{"compound": "Ge3Si2C", "space_group": "Imm2", "method": "MACE-MPA-0 (machine-learned potential)", "remark": "doubtful: it relaxed to a cell whose proportions differ from the given one's by over 8%", "cell volume V (12 atoms) [Å³]": 213.9}
{"compound": "SeSn2", "space_group": "P6_3/mmc", "method": "AM05", "conventional cell volume [Å³]": 153.4, "number of formula units Z": 2}
{"compound": "CdMgSTe", "space_group": "P3m1", "method": "vdW-DF-C09", "unit-cell volume [Å³]": 114.1, "number of formula units Z": 1}
{"compound": "NiCuZn2", "space_group": "P4/mmm", "method": "DFT (r2SCAN)", "unit cell volume [Å³]": 47.96, "number of formula units Z": 1}